Simulation summary

[GW (G0W0@HSE06)] tetragonal NiCoTeO₆ (space group P4₂nm): computed band gap = 0.92 eV
[rev-vdW-DF2] rhombohedral ordered CdS₀.₅Se₀.₅ (space group R3̄m), +1.5% shear strain between [1-100] and [11-20]: computed band gap = 0.00 eV
[r2SCAN+rVV10] orthorhombic Cs₂Te₅ (cesium telluride) (space group Cmcm): elastic constant (C44) = 4.5 GPa, elastic constant (C55) = 18.5 GPa, elastic constant (C66) = 3.2 GPa
[r2SCAN with HSE06 band edges] CdAl4As4Se (space group R3m), Sm on Cd's site, in the growth that favours it most (remark: further charges may be stable): formation energy with Fermi level in mid gap = 1.67 eV
[r2SCAN+rVV10, from the optical spectrum] orthorhombic K₂AgAu₂ intermetallic (space group Immm): plasma energy of the free electrons = 4.57 eV
[PET-MAD-S 1.6 (machine-learned potential)] tetragonal TiNbWAl intermetallic (space group P4mm), at 2.5 GPa: lowest optical phonon at the zone centre (negative if imaginary) = 149.8 cm⁻¹
[r2SCAN meta-GGA] thorite (ThSiO₄): nearest neighbours (Si–O) = 1.64 Å, nearest neighbours (Th–O) = 2.38 Å
[r2SCAN meta-GGA] hexagonal Zr₅AgBi₃ intermetallic (space group P6₃/mcm): field gradient Vzz (Ag) = -1.38 ×10²¹ V/m², field gradient's asymmetry (Ag) = 0.00, field gradient Vzz (Bi) = 6.49 ×10²¹ V/m², field gradient's asymmetry (Bi) = 0.15, quadrupole coupling size (Bi) = 66.2 MHz, highest NQR line (Bi) = 11.0 MHz
[r2SCAN meta-GGA] monoclinic K₃AmF₇ (potassium americium fluoride) (space group Cm): energy above hull = 17 meV/atom, cohesive energy = 4.31 eV/atom, density = 3.95 g/cm³, formation energy with spin-orbit coupling = -3.354 eV/atom
[r2SCAN meta-GGA] orthorhombic Zr₆MnRu₅ intermetallic (space group Immm): absorption of a small sphere in water (400 to 700 nm) = 9.4 μm²/μm³, absorption of a small sphere in water (700 to 1350 nm) = 4.4 μm²/μm³
[r2SCAN meta-GGA] orthorhombic Sc₃NiB₇ (scandium nickel boride) (space group Cmcm): states at the Fermi level = 0.30 per eV per atom
[r2SCAN meta-GGA] tetragonal LiCaPdF₆ (lithium calcium palladium fluoride) (space group P4₂nm): other spins edge below the valence band top = 1.00 eV, other spins edge above the conduction band bottom = 0.55 eV
[r2SCAN + spin-orbit coupling] monoclinic Ba₂Mg₂P₃ (barium magnesium phosphide) (space group C2/m), valence-band holes (remark: The undoped crystal's own electrons and holes change the coefficient by 10 μV/K or more up to 10¹⁸ per cm³ at 600 K and up to 10¹⁹ at 900 K, and the second set's often at heavier doping and lower temperature too. Those values, of which some even have their sign reversed, hang on the gap, and on giving electrons and holes the same relaxation time. r2SCAN usually makes a gap too narrow. HSE06 gives these bands a gap of 0.94 eV): Seebeck coefficient at 300 K (doping 1e+18 per cm³) = 533 μV/K, Seebeck coefficient at 300 K (doping 1e+19 per cm³) = 336 μV/K, Seebeck coefficient at 300 K (doping 1e+20 per cm³) = 150 μV/K, Seebeck coefficient at 300 K (doping 1e+21 per cm³) = 9 μV/K
[r2SCAN+rVV10] tetragonal InBi intermetallic (space group P4/nmm), paired Bi-on-In and In-on-Bi antisites, charge: 0: energy to exchange two nearby atoms = 0.76 eV
[r2SCAN meta-GGA] tetragonal Na₂PmYF₈ (sodium promethium yttrium fluoride) (space group I4̄m2): electron density of states mass = 0.64 m_e, effective density of conduction states at 300 K = 1.3e+19 per cm³, distance to the next conduction band = 0.19 eV, hole mass = 3.3 m_e, hole density of states mass = 3.2 m_e, effective density of valence states at 300 K = 1.4e+20 per cm³
[r2SCAN+rVV10 with HSE06 band edges] Pnma CaMnO3(001) on P21/m ZrSe3(001): valence offset (film less substrate) = -1.30 eV, conduction offset (film less substrate) = -0.33 eV
[DFT-LDA] rhombohedral KAlS₂ (potassium aluminum sulfide) (space group R3̄m): computed band gap = 2.60 eV
[r2SCAN meta-GGA] ζ-FeZn₁₃: absorption of a small sphere in water (400 to 700 nm) = 7.8 μm²/μm³, absorption of a small sphere in water (700 to 1350 nm) = 3.0 μm²/μm³
[r2SCAN meta-GGA] tetragonal Be₂SiO₄ (space group I4̄): energy of formation = -2.90 eV/atom; vs observed: Be2SiO4 (trigonal, R-3): formation enthalpy -2145 kJ/mol
[r2SCAN+U+rVV10 shifted to the HSE06 gap] NiAl2Cl8 (space group C2/c): refractive index at 589 nm (perpendicular to the bc plane) = 1.73, refractive index at 589 nm (along b) = 1.75, refractive index at 589 nm (along c) = 1.76
[r2SCAN+rVV10] LaIrSi-type BaPtAs, neutral barium vacancy, Ba-rich: unrelaxed formation energy = 3.64 eV, change of net moment = 0.0 μB
[HISS] hexagonal YNbN₂ (yttrium niobium nitride) (space group P6₃/mmc), +3% biaxial strain in the (0001) plane: computed smallest direct gap = 1.066 eV, energy relative to the unstrained cell = 37.60 meV/atom, mean in-plane stress, positive in tension = 16.14 GPa
[r2SCAN+rVV10] AgCd2GaTe4 (space group I-42m): lattice thermal conductivity in its best direction at 300 K by the Boltzmann equation in r2SCAN = 2.12 W/(m K)
[r2SCAN+rVV10] rhombohedral Ba₃GdScS₆ (barium gadolinium scandium sulfide) (space group R3̄c): field gradient Vzz (S) = 0.70 ×10²¹ V/m², field gradient's asymmetry (S) = 0.70, quadrupole coupling size (S) = 1.17 MHz, highest NQR line (S) = 0.629 MHz